DFT results

When Mg3Sb2 (P-3m1) (temperature: 900, bands: hse06, carriers: holes, doping: 19) is calculated with r2SCAN's bands fitted to HSE06's (with spin-orbit coupling), the HSE06+SOC band gap of the bands used is 0.48 eV.

When Y4PdPt2 (R-3m) is calculated with r2SCAN, the number of 4d electrons per yttrium atom in filled states is 2.0, the EF-referenced center of mass of the occupied Y 4d partial DOS is -2.50 eV, the number of 4d electrons per palladium atom in filled states is 9.3, the EF-referenced center of mass of the occupied Pd 4d partial DOS is -3.45 eV, the number of 5d electrons per platinum atom in filled states is 9.0 and the EF-referenced center of mass of the occupied Pt 5d partial DOS is -3.82 eV.

We ran r2SCAN on Ni6Pt5 (P1) and found that its V/N is 13.0 Å³ per atom.

When TiNb2Sn (No. 131) is calculated with r2SCAN, the size of the Nb NMR quadrupolar coupling CQ is 40.4 MHz, the maximum niobium nuclear quadrupole resonance (NQR) frequency is 6.69 MHz, the Sn-site Vzz is -1.32 ×10²¹ V/m² and the asymmetry parameter of the electric field gradient at Sn is 0.65.

When a (100) slab of LiRu7N (No. 36) is calculated with r2SCAN, the workfunction is 1.64 eV.

When Al vacancy in GaAl3P4 (P-43m) (in the growth that favours it most) is calculated with r2SCAN with HSE06 band edges (remark: further charges may be stable), the energy of formation for net charge +3 with the electron chemical potential at the VBM is 1.23 eV, the energy of formation for net charge +2 with the electron chemical potential at the VBM is 2.06 eV, the energy of formation for net charge +1 with the electron chemical potential at the VBM is 2.74 eV, the energy of formation for net charge 0 with the electron chemical potential at the VBM is 3.95 eV, the energy of formation for net charge -1 with the electron chemical potential at the VBM is 4.87 eV and the energy of formation for net charge -2 with the electron chemical potential at the VBM is 6.23 eV.

When ZrWFe4 (F-43m) is calculated with r2SCAN, the Zr spin moment magnitude (with SOC) is 0.28 μB, the Fe spin moment magnitude (with SOC) is 2.54 μB and the net spin moment μS from a spin-orbit calculation is 9.24 μB per formula unit.

We ran r2SCAN+U on hexavanadium tridecaoxide (V6O13) (No. 12) (remark: In frozen waves, with the same functional and other k-points, the mode nearest to the one at 219i cm⁻¹ lies at 199i, so that frequency is doubtful) and found that its B0 is 175 GPa.

When Ti2FeNi (No. 123) is calculated with r2SCAN, the absorptive part of the interband relative permittivity at 0.5 eV is 32, the absorptive part of the interband relative permittivity at 0.75 eV is 24, the absorptive part of the interband relative permittivity at 1 eV is 24, the absorptive part of the interband relative permittivity at 1.25 eV is 25, the absorptive part of the interband relative permittivity at 1.5 eV is 21 and the absorptive part of the interband relative permittivity at 2 eV is 19.

We ran HSE06 on USe2Br2 (No. 12) and found that its theoretical Eg^dir is 2.31 eV.

We ran r2SCAN+rVV10 on Pnma ThS2(001) on I41/amd GdVO4(100) and found that its work of separation per unit area is 0.650 J/m^2, its d_min (film–substrate) is 2.45 Å and its interface dipole (ID) is 1.04 eV.

When berlinite (AlPO4) (P3121) is calculated with r2SCAN, the closest P–O contact distance is 1.53 Å and the closest Al–O contact distance is 1.74 Å.